Calculated properties

## hcp Ni
GGA-PBE results
cell volume (2 atoms): 21.83 Å³